{"compound": "NbCo3B2", "space_group": "P6/mmm", "method": "DFT (r2SCAN)", "permittivity at 633 nm (ε1)": -3.2, "permittivity at 633 nm (ε2)": 23}
{"compound": "YMgZnAl", "space_group": "F-43m", "method": "DFT (r2SCAN)", "permittivity at 633 nm (ε1)": 8.5, "permittivity at 633 nm (ε2)": 15}
{"compound": "Sr3Au4Al7", "space_group": "C2/m", "method": "DFT (r2SCAN)", "permittivity at 633 nm (ε1)": -8.7, "permittivity at 633 nm (ε2)": 20}
{"compound": "MoNiP2", "space_group": "Pnma", "method": "DFT (r2SCAN)", "permittivity at 633 nm (ε1)": 11, "permittivity at 633 nm (ε2)": 21}
{"compound": "V5W6Mo", "space_group": "Immm", "method": "DFT (r2SCAN)", "permittivity at 633 nm (ε1)": 0.11, "permittivity at 633 nm (ε2)": 24}
{"compound": "TiTaPd", "space_group": "P4/nmm", "method": "DFT (r2SCAN)", "permittivity at 633 nm (ε1)": 7.1, "permittivity at 633 nm (ε2)": 33}
{"compound": "V2ZnGa", "space_group": "P4/mmm", "method": "DFT (r2SCAN)", "permittivity at 633 nm (ε1)": 13, "permittivity at 633 nm (ε2)": 24}
{"compound": "ScMgZr2", "space_group": "P4mm", "method": "DFT (r2SCAN)", "permittivity at 633 nm (ε1)": -6.5, "permittivity at 633 nm (ε2)": 21}
{"compound": "CoNiCu2", "space_group": "R3m", "method": "DFT (r2SCAN)", "permittivity at 633 nm (ε1)": -14, "permittivity at 633 nm (ε2)": 18}
{"compound": "Sr2Pt3", "space_group": "Cmce", "method": "DFT (r2SCAN)", "permittivity at 633 nm (ε1)": 3.2, "permittivity at 633 nm (ε2)": 12}
{"compound": "Sc4Au3Ga", "space_group": "R-3m", "method": "DFT (r2SCAN)", "permittivity at 633 nm (ε1)": 2.2, "permittivity at 633 nm (ε2)": 11}
{"compound": "SrPdCuP2", "space_group": "I-4m2", "method": "DFT (r2SCAN)", "permittivity at 633 nm (ε1)": -0.20, "permittivity at 633 nm (ε2)": 16}
{"compound": "Sc4NiPt3", "space_group": "Pmmm", "method": "DFT (r2SCAN)", "permittivity at 633 nm (ε1)": -5.3, "permittivity at 633 nm (ε2)": 7.8}
{"compound": "TbNi4Au", "space_group": "F-43m", "method": "DFT (r2SCAN)", "permittivity at 633 nm (ε1)": -9.6, "permittivity at 633 nm (ε2)": 26}
{"compound": "MgPd2Ga2", "space_group": "C2/c", "method": "DFT (r2SCAN)", "permittivity at 633 nm (ε1)": -8.1, "permittivity at 633 nm (ε2)": 14}
{"compound": "Ni3Pt2Au", "space_group": "P4/mmm", "method": "DFT (r2SCAN)", "permittivity at 633 nm (ε1)": -15, "permittivity at 633 nm (ε2)": 19}